Simulation summary

vdW-DF3-opt2 predicts that lithium silver telluride (LiAgTe) [P-6m2, #187] has a lowest optical phonon at the zone centre (negative if imaginary) of -60.36 cm⁻¹.
BLYP gives LaAuO2 [R-3m] (+1.5% biaxial strain in the (0001) plane, other dimensions held) a lowest optical phonon at the zone centre (negative if imaginary) of 76.25 cm⁻¹.
SevenNet-l3i5 (machine-learned potential) predicts that La2Y2Ge2O [I4/mmm, #139] has a lowest optical phonon at the zone centre (negative if imaginary) of 60.25 cm⁻¹.
r2SCAN gives yttrium scandium aluminum nitride (Y2Sc2AlN5) [R3m, #160] ([1-100] axis strained uniaxially by -2%) a lowest optical phonon at the zone centre (negative if imaginary) of 102.7 cm⁻¹.
HSE06 predicts that In2AlGaP2Sb2 [Cm] has a lowest optical phonon at the zone centre (negative if imaginary) of 46.12 cm⁻¹.
SevenNet-l3i5+D3(BJ) (machine-learned potential) predicts that Cu2TlBSe4 [I-4] has a lowest optical phonon at the zone centre (negative if imaginary) of 44.00 cm⁻¹.
PET-OMat-S+D3(BJ) (machine-learned potential) predicts that hafnium zirconium tin selenide (Hf2ZrSnSe8) [P3m1, #156] ([11-20]–[0001] shear strain: +3.6%) has a lowest optical phonon at the zone centre (negative if imaginary) of 14.46 cm⁻¹.
PBEsol predicts that InAlPSb [Pmc21, #26] has a lowest optical phonon at the zone centre (negative if imaginary) of 31.77 cm⁻¹, a mean lattice thermal conductivity at 300 K of 14.15 W/(m K) and a mean lattice thermal conductivity at 300 K with a single isotope of each element of 14.23 W/(m K).
r2SCAN predicts that CaCu [Cmcm] (on the lattice of CaAu) has a lowest optical phonon at the zone centre (negative if imaginary) of 113.5 cm⁻¹.
PBEsol gives mercury zinc telluride (HgZn3Te4) [R3m, #160] a lowest optical phonon at the zone centre (negative if imaginary) of 22.33 cm⁻¹, a mean lattice thermal conductivity at 300 K of 2.721 W/(m K), a lattice thermal conductivity across the c axis at 300 K of 3.320 W/(m K) and a mean lattice thermal conductivity at 300 K with a single isotope of each element of 2.773 W/(m K).
r2SCAN+rVV10 gives WTlOBr4 [C2/m, #12] ((100) in-plane biaxial strain of +1.6%) a lowest optical phonon at the zone centre (negative if imaginary) of -116.7 cm⁻¹.
PBEsol gives indium sulfide (In2S3) [C2/m, #12] a lowest optical phonon at the zone centre (negative if imaginary) of 45.91 cm⁻¹.